GaGeO3 (P-31m), V_O center, under the most favorable growth conditions for the defect / r²SCAN with HSE06 band edges / formation energy E_f of the defect with charge +2 for a Fermi level at the top of the valence band -1.59 eV / formation energy E_f of the defect with charge +1 for a Fermi level at the top of the valence band -0.19 eV / formation energy E_f of the defect with charge 0 for a Fermi level at the top of the valence band 1.44 eV
Sn2O(CN2) (Pccn), N vacancy, in equilibrium with the phases into which the crystal would decompose / r²SCAN with HSE06 band edges / formation energy E_f of the defect with charge +1 for a Fermi level at the top of the valence band 0.78 eV
HfSnSi2O7 (C2), Sn vacancy, in the growth that favours it most / r²SCAN with HSE06 band edges (remark: further charges may be stable) / formation energy E_f of the defect with charge 0 for a Fermi level at the top of the valence band 1.34 eV / formation energy E_f of the defect with charge -1 for a Fermi level at the top of the valence band 2.37 eV / formation energy E_f of the defect with charge -2 for a Fermi level at the top of the valence band 3.81 eV
Ga7BN8 (Cm), Be_B center, under the most favorable growth conditions for the defect / r²SCAN with HSE06 band edges / formation energy E_f of the defect with charge 0 for a Fermi level at the top of the valence band 0.48 eV / formation energy E_f of the defect with charge -1 for a Fermi level at the top of the valence band 0.63 eV
ZnSr2O3 (Pnma), Al_Zn center, under the most favorable growth conditions for the defect / r²SCAN with HSE06 band edges / formation energy E_f of the defect with charge +1 for a Fermi level at the top of the valence band -2.27 eV / formation energy E_f of the defect with charge 0 for a Fermi level at the top of the valence band 2.00 eV
natrotantite (Ta4Na2O11), V_Ta center, 6b site (0, 0, 0), under growth conditions most favorable to the defect / r²SCAN with HSE06 band edges / formation energy E_f of the defect with charge +2 for a Fermi level at the top of the valence band 4.70 eV / formation energy E_f of the defect with charge 0 for a Fermi level at the top of the valence band 7.56 eV / formation energy E_f of the defect with charge -1 for a Fermi level at the top of the valence band 9.51 eV / formation energy E_f of the defect with charge -2 for a Fermi level at the top of the valence band 11.77 eV / formation energy E_f of the defect with charge -3 for a Fermi level at the top of the valence band 14.07 eV
SiC (P3m1), Al on Si's site, site 1b at 1/3 2/3 0.2, in the growth that favours it most / r²SCAN with HSE06 band edges (remark: further charges may be stable) / formation energy E_f of the defect with charge 0 for a Fermi level at the top of the valence band 1.77 eV / formation energy E_f of the defect with charge -1 for a Fermi level at the top of the valence band 2.10 eV
CuYOSe (P4/nmm), Se_O center, under the most favorable growth conditions for the defect / r²SCAN with HSE06 band edges / formation energy E_f of the defect with charge 0 for a Fermi level at the top of the valence band 3.57 eV / formation energy E_f of the defect with charge -1 for a Fermi level at the top of the valence band 6.13 eV / formation energy E_f of the defect with charge -2 for a Fermi level at the top of the valence band 8.50 eV
SnSrSi3O9 (P-6c2), V_Sr center, under the most favorable growth conditions for the defect / r²SCAN with HSE06 band edges (remark: further charges may be stable) / formation energy E_f of the defect with charge -1 for a Fermi level at the top of the valence band 6.23 eV / formation energy E_f of the defect with charge -2 for a Fermi level at the top of the valence band 8.31 eV
MgAg2GeS4 (I-4), V_Mg center, under the most favorable growth conditions for the defect / r²SCAN with HSE06 band edges (remark: further charges may be stable) / formation energy E_f of the defect with charge +4 for a Fermi level at the top of the valence band 1.83 eV / formation energy E_f of the defect with charge +3 for a Fermi level at the top of the valence band 1.46 eV / formation energy E_f of the defect with charge +2 for a Fermi level at the top of the valence band 0.87 eV / formation energy E_f of the defect with charge +1 for a Fermi level at the top of the valence band 1.50 eV / formation energy E_f of the defect with charge 0 for a Fermi level at the top of the valence band 1.62 eV / formation energy E_f of the defect with charge -2 for a Fermi level at the top of the valence band 3.49 eV
scheelite-type ZrSiO4, F_O center, under the most favorable growth conditions for the defect / r²SCAN with HSE06 band edges (remark: further charges may be stable) / formation energy E_f of the defect with charge +1 for a Fermi level at the top of the valence band -3.20 eV / formation energy E_f of the defect with charge 0 for a Fermi level at the top of the valence band 1.56 eV
delafossite CuLaO2 (R-3m), V_La center, under the most favorable growth conditions for the defect / r²SCAN with HSE06 band edges / formation energy E_f of the defect with charge -3 for a Fermi level at the top of the valence band 8.23 eV
AlBaF5 (P21/c), Y_Ba center, at (0.28, 0.23, 0.02), Wyckoff 4e, for the growth condition that minimizes the defect's E_f / r²SCAN with HSE06 band edges / formation energy E_f of the defect with charge +1 for a Fermi level at the top of the valence band -5.94 eV / formation energy E_f of the defect with charge 0 for a Fermi level at the top of the valence band 2.65 eV / formation energy E_f of the defect with charge -1 for a Fermi level at the top of the valence band 12.02 eV
ScSiSe3 (R-3), F_Se center, under the most favorable growth conditions for the defect / r²SCAN+rVV10 with HSE06 band edges / formation energy E_f of the defect with charge +1 for a Fermi level at the top of the valence band 0.32 eV
GeAs2O4 (P21/c), O_i center, under the most favorable growth conditions for the defect / r²SCAN with HSE06 band edges (remark: further charges may be stable) / formation energy E_f of the defect with charge 0 for a Fermi level at the top of the valence band 1.22 eV / formation energy E_f of the defect with charge -2 for a Fermi level at the top of the valence band 5.08 eV
K2ThSeS2 (C2/m), Se on S's site, in the growth that favours it most / r²SCAN+rVV10 with HSE06 band edges / formation energy E_f of the defect with charge 0 for a Fermi level at the top of the valence band 0.02 eV